First-principles data

Task: estimate the r2SCAN result for Tm6Ni2Pb [No. 71] (remark: 4f moments left out).
Answer: total magnetic moment 0.00 μB/formula unit

Q: What does r2SCAN give for Co6Ir [C2/m]?
A: The total magnetic moment is 12.26 μB/formula unit.

Q: What does r2SCAN give for AcNiSn3 [No. 65]?
A: The total magnetic moment is 0.00 μB/formula unit.

Task: estimate the r2SCAN result for Mn8C [Fm-3m] (remark: doubtful; another spin order may be lower).
Answer: total magnetic moment 8.22 μB/formula unit

Task: estimate the WC result for Cs2MnCl6 [Fm-3m] (remark: other calculations of this phase find no net moment).
Answer: total magnetic moment 3.00 μB/formula unit

Q: What does AM05 give for Mn4Pd3Ni [No. 123] (remark: another spin order may be lower)?
A: The total magnetic moment is 17.70 μB/formula unit.

Q: What does BLYP give for UPdSb2 [P4/nmm]?
A: The total magnetic moment is 0.00 μB/formula unit.

Q: What does r2SCAN give for HfZr4C5 [No. 139]?
A: The total magnetic moment is 0.00 μB/formula unit.

Task: estimate the PBE result for rock-salt YS.
Answer: total magnetic moment 0.00 μB/formula unit

Q: What does r2SCAN give for Sr4TaP [No. 11] (remark: the magnetic order is undecided)?
A: The total magnetic moment is 0.09 μB/formula unit.

Q: What does r2SCAN give for BaTi3Ga5 [No. 51] (remark: the magnetic order is undecided)?
A: The total magnetic moment is 0.00 μB/formula unit.

Task: estimate the r2SCAN result for CaLaNi2Pt6B2 [No. 65].
Answer: total magnetic moment 0.00 μB/formula unit

Task: estimate the r2SCAN result for TaNi2Ir [I4/mmm].
Answer: total magnetic moment 0.00 μB/formula unit

Task: estimate the r2SCAN+rVV10 result for La3Te [No. 62].
Answer: total magnetic moment 0.23 μB/formula unit

Task: estimate the r2SCAN+rVV10 result for AcPtSn [P21/c].
Answer: total magnetic moment 0.00 μB/formula unit

Q: What does r2SCAN give for Cs2Ti2Te3Se [P1] (remark: another spin order may be lower)?
A: The total magnetic moment is 2.0 μB/formula unit.

Task: estimate the PBEsol result for Mn2ZnAl [No. 123] (remark: other calculations of this phase find no net moment).
Answer: total magnetic moment 5.03 μB/formula unit

Q: What does r2SCAN give for Y7Zr8VN16 [No. 2]?
A: The total magnetic moment is 0.00 μB/formula unit.

Task: estimate the PBEsol result for Heusler MnPd2In.
Answer: total magnetic moment 4.20 μB/formula unit

Q: What does PBE+U give for K4CoO3 [No. 9] (remark: another spin order may be lower)?
A: The total magnetic moment is 3.00 μB/formula unit.

Q: What does r2SCAN give for Ti4InC3 [No. 194]?
A: The total magnetic moment is 0.00 μB/formula unit.

Task: estimate the r2SCAN result for SrCaCo2O5 [No. 26].
Answer: total magnetic moment 1.00 μB/formula unit

Q: What does r2SCAN+D4 give for corundum-type Ti2O3 [R-3c]?
A: The total magnetic moment is 0.00 μB/formula unit.

Q: What does r2SCAN+U+rVV10 give for RbNiBr3 [No. 194]?
A: The total magnetic moment is 0.00 μB/formula unit.

Q: What does PBE give for LuSI [No. 166]?
A: The total magnetic moment is 0.00 μB/formula unit.

Task: estimate the PBE result for Ca5Mn2Bi6 [No. 55] (remark: another spin order may be lower).
Answer: total magnetic moment 8.01 μB/formula unit

Task: estimate the r2SCAN result for Lu2Mn3Al [No. 166].
Answer: total magnetic moment 0.00 μB/formula unit

Q: What does LDA (VWN) give for FePt2Ni9 [P4/mmm]?
A: The total magnetic moment is 8.92 μB/formula unit.

Q: What does r2SCAN give for MgZr4N5 [No. 87]?
A: The total magnetic moment is 0.00 μB/formula unit.

Task: estimate the r2SCAN result for Sr3Zn3Al2 [No. 63].
Answer: total magnetic moment 0.00 μB/formula unit

Q: What does r2SCAN+D4 give for C14 NbMn2 (remark: in its own antiferromagnetic order)?
A: The total magnetic moment is 0.00 μB/formula unit.

Task: estimate the LDA result for Zr2CoPtCu2In2 [P-4m2].
Answer: total magnetic moment 0.00 μB/formula unit